Simulation summary

formula & space group & case & functional & result \\
\hline
ZnSiAsP & Cc & - & HSE06 + SOC & Seebeck coefficient along the maximum-conductivity direction at zero doping and T = 900 K -88 μV K⁻¹; intrinsic S at T = 900 K along the principal axis with the second-largest σ -232 μV K⁻¹; 900 K undoped thermopower along the axis of third-highest σ -172 μV K⁻¹ \\
BaAuIn2Ga & Imm2, no. 44 & - & r2SCAN meta-GGA & stiffness coefficient c44 24.5 GPa; stiffness coefficient c55 30.3 GPa; stiffness coefficient c66 22.4 GPa \\
Ca4Y2Mn3Al9 & P-3m1, no. 164 & - & r2SCAN meta-GGA & volumetric mass density 3.29 g cm⁻³; energy above the lowest-energy combination of other phases 46 meV atom⁻¹; E_coh per atom 3.59 eV per atom; DOS at the Fermi level 0.53 per eV per atom \\
Ca2LaGa6 & P6/mmm, no. 191 & (10-10)-oriented surface, 12.7 Å film & DFT (PBEsol) & mean nearest-neighbour distance 2.736 Å; z_max − z_min of the slab's atomic positions 10.86 Å; shortest interatomic distance 2.456 Å \\
Sr2YPtO6 & P21/c, no. 14 & - & r2SCAN meta-GGA & slope of ln(magnetic moment) vs. ln(volume) 0.10; modulus of hydrostatic compression 149 GPa \\
arsenene on InSe & - & - & r2SCAN+rVV10 & E_bind 11.68 meV Å⁻²; van der Waals gap 3.593 Å; interfacial dipole shift -0.041 eV \\
NaAuSiH6 & P1, no. 1 & - & r2SCAN+rVV10 & DOS effective mass m*_DOS (holes) 3.2 m0; Nv at 300 K 1.4e+20 cm^-3; splitting of the top two valence bands 0.55 eV \\
TiTaNb2C4 & P2/m, no. 10 & - & r2SCAN meta-GGA & abs. cross section per particle volume (small sphere in water, 400–700 nm) 17 μm²/μm³; abs. cross section per particle volume (small sphere in water, 700–1350 nm) 8.9 μm²/μm³ \\
SrCa3Cu4 & P3m1, no. 156 & - & PET-OMat-S (machine-learned potential) & bulk modulus B0 30 GPa \\
SrCa2Mg2 & P4/mbm, no. 127 & - & r2SCAN meta-GGA & electric field gradient Vzz at Sr 1.96 ×10²¹ V/m²; Sr-site field-gradient asymmetry parameter 0.00; magnitude of e²qQ/h at the Sr site 14.5 MHz; highest-frequency Sr NQR line 2.41 MHz; electric field gradient Vzz at Ca 1.11 ×10²¹ V/m²; Ca-site field-gradient asymmetry parameter 0.79 \\
Pd2Au2Zn & C2/m, no. 12 & - & r2SCAN meta-GGA & reflectance at a wavelength of 450 nm 52 %; reflectance at a wavelength of 550 nm 56 %; reflectance at a wavelength of 633 nm 60 %; reflectance at a wavelength of 650 nm 61 % \\
bixbyite In2O3 & Ia-3 & N on O's site next to Ti on In's site & HSE06 hybrid DFT & binding energy of the complex ((N_O-Ti_In)^3+ formed from N_O^2+ + Ti_In^+, positive means attraction) 0.29 eV; binding energy of the complex ((N_O-Ti_In)^2+ formed from N_O^+ + Ti_In^+, positive means attraction) 0.72 eV; binding energy of the complex ((N_O-Ti_In)^0 formed from N_O^- + Ti_In^+, positive means attraction) 0.53 eV \\
Ru3Ir & P-6m2, no. 187 & (11-20)-oriented surface, 5.4 Å film & vdW-DF-cx & electron work function 4.4 eV \\
Cu3InO6 & C2/m, no. 12 & - & r2SCAN meta-GGA & volumetric mass density 5.48 g cm⁻³; energy above the lowest-energy combination of other phases 141 meV atom⁻¹; E_coh per atom 3.90 eV per atom \\
Ca3Si2O7 & P21/c & electrons & HSE06 + SOC & peak thermoelectric power factor per relaxation time at 300 K 3.0 ×10¹⁰ W/(m K² s); peak thermoelectric power factor per relaxation time at 600 K 8.1 ×10¹⁰ W/(m K² s); peak thermoelectric power factor per relaxation time at 900 K 15 ×10¹⁰ W/(m K² s) \\
A15 Nb3Pb & Pm-3n, no. 223 & - & HSEsol & magnetic moment 0.2 μB per atom \\
W2CoRh & P1, no. 1 & - & r2SCAN meta-GGA & volume per atom 14 Å3/atom \\
Ba3MgSn3 & C2/m & - & r2SCAN meta-GGA & stiffness coefficient c46 0.4 GPa \\
CsCl-type thorium monoarsenide & - & - & r2SCAN meta-GGA & dip position in the reflection spectrum 660 nm; reflectance at the dip 35 % \\
barium hydride nitride & R-3m, no. 166 & - & r2SCAN meta-GGA & electron mass m* in the basal (ab) plane 0.88 m0; me* along c 1.0 m0 \\
rhombohedral Ba2PCl(10-14) deposited on PbFCl-type BaHBr(001) & - & - & r2SCAN+rVV10 with HSE06 band edges & Ev(Ba2PCl) - Ev(BaHBr) 1.75 eV; Ec(Ba2PCl) - Ec(BaHBr) -0.517 eV \\
Cu2GaAlSeS3 & P1, no. 1 & - & DFT (PBEsol) & volume per atom 19 Å3/atom \\
ScGaO3 & R3c & - & r2SCAN meta-GGA & formation energy per atom -2.9 eV per atom \\
Li4AgCl5 & R3m, no. 160 & - & PET-OMat-S (machine-learned potential) & bulk modulus B0 25 GPa \\
Ni2Se3 & P-31c, no. 163 & - & r2SCAN + SOC & magnetocrystalline anisotropy energy per unit volume 0.30 MJ/m³; magnetocrystalline anisotropy energy 0.083 meV per magnetic atom \\
LaMg10Pd2 & Fmmm, no. 69 & - & r2SCAN meta-GGA & real part of the dielectric function at 633 nm -15; imaginary part of the dielectric function at 633 nm 17 \\
CaTi(SO4)3 & R3c, no. 161 & - & r2SCAN meta-GGA & stiffness coefficient c11 89.3 GPa; stiffness coefficient c12 32.8 GPa; stiffness coefficient c13 65.3 GPa; stiffness coefficient c33 88.5 GPa; stiffness coefficient c44 52.5 GPa; stiffness coefficient c14 -20.5 GPa \\
Ba3UVS6 & R-3c, no. 167 & - & r2SCAN+rVV10 & volumetric mass density 5.26 g cm⁻³ \\
ErTlSe2 & R-3m, no. 166 & - & HSE06 hybrid DFT & volume per atom 29 Å3/atom \\
CaScRh2 & P4/mmm, no. 123 & - & PET-OMat-S (machine-learned potential) & softest optical mode frequency at q = 0 (negative if unstable) 110.3 cm-1 \\
elpasolite Rb2NaAlF6 & Fm-3m, no. 225 & - & r2SCAN meta-GGA & lattice thermal conductivity along the most conductive direction at 300 K (BTE, r2SCAN) 2.93 W m⁻¹ K⁻¹ \\
VMn2Ru3 & P4/mmm, no. 123 & - & r2SCAN meta-GGA & shortest V–Ru bond length 2.56 Å; shortest Mn–Ru bond length 2.59 Å \\